First-principles data

Within GGA-PBE, hexagonal Hf₂NbMoN₄ (P-6m2) is found to have a unit cell volume (Z = 1) of 89.10 Å³.

triclinic CdSnGePAs (P1) was studied in r²SCAN, where its cell volume equals 120.7 Å³, its number of formula units Z equals 1 and its volume per atom equals 24.14 Å³.

Within r²SCAN, tetragonal YNiAl₅ (P4/mmm) is found to have a conventional cell volume of 120.1 Å³ and a number of formula units Z of 1.

Hf6Ti7B16 (Immm) was studied in r²SCAN, where its unit cell volume equals 633.9 Å³ and its number of formula units Z equals 2.

Sc3TiMnP5 (P3m1) was studied in r2SCAN+rVV10, where its unit-cell volume (Z = 1) equals 183.2 Å³.

tetragonal Zr₄CuGe (I422) was studied in r²SCAN, where its conventional cell volume (12 atoms) equals 235.8 Å³.

Within GGA-PBEsol, tetragonal Mn₅Fe₂Ni₇ (P4/mmm) is found to have a conventional cell volume (14 atoms) of 162.2 Å³.

rhombohedral In₃Al₂As₂Sb₃ (R3m) was studied in PET-OMAD-S (machine-learned potential), where its cell volume V (hexagonal axes) equals 889.2 Å³ and its number of atoms in the cell equals 30.

Within r²SCAN, Pd15PtGe5Te6 (Cm) is found to have a cell volume V of 1001 Å³ and a number of formula units Z of 2.

Within GGA-PBE, cubic Ca₂PdPb (Fm-3m) is found to have a volume of the conventional unit cell (Z = 4) of 417.3 Å³.

orthorhombic AlPb₂TaO₆ (Pmm2) was studied in GGA-PBE, where its unit-cell volume equals 125.7 Å³ and its number of formula units Z equals 1.

Within HSE06, orthorhombic VWPt₂ (Cmmm) is found to have a unit cell volume (8 atoms) of 116.1 Å³.

Within HSE12, V5FeRu2 (Cmmm) is found to have a unit cell volume (16 atoms) of 201.0 Å³.

Within LDA, tetragonal AgCd₂AlO₄ (I-42m) is found to have a unit-cell volume (Z = 2) of 221.2 Å³.

Within r2SCAN+rVV10, tetragonal ZnBeTe₂ (I-42d) is found to have a cell volume V (16 atoms) of 403.0 Å³.

orthorhombic Cs₂Pd₂PtSe₄ (Fmmm) was studied in r²SCAN, where its cell volume V equals 1070 Å³ and its number of formula units Z equals 4.

Within r²SCAN, hexagonal Hf₅AlC₂ (P-6m2) is found to have a unit cell volume of 137.0 Å³ and a number of atoms in the cell of 8.

Within PET-OMAD-S (machine-learned potential), orthorhombic Ga₄PAs₂Sb (Pmm2) is found to have a cell volume of 186.3 Å³ and a number of atoms in the cell of 8.

Y2Sc4In2PN (I4/mmm) was studied in GGA-PBEsol, where its conventional cell volume equals 427.8 Å³, its number of atoms in the cell equals 20 and its volume per atom equals 21.39 Å³.

orthorhombic zinc orthosilicate (Zn₂SiO₄) (Pbam) was studied in MACE-MPA-0 (machine-learned potential), where its cell volume (14 atoms) equals 133.5 Å³.

Within HSE06+D3, rhombohedral Ca₃MgTeSeBr₄ (R3m) is found to have a unit-cell volume (hexagonal axes) of 851.4 Å³ and a number of atoms in the cell of 30.

orthorhombic CrOF (Pmmn) was studied in r2SCAN+rVV10, where its unit cell volume (Z = 2) equals 64.02 Å³.

Within PET-OMat-S (machine-learned potential), tetragonal EuAl₂Ga₂ (I4/mmm) is found to have a unit-cell volume (10 atoms) of 204.5 Å³ and a volume per atom of 20.45 Å³.

orthorhombic NaOs₂O₂Cl₆ (Immm) was studied in r2SCAN+rVV10, where its cell volume V equals 438.2 Å³ and its number of atoms in the cell equals 22.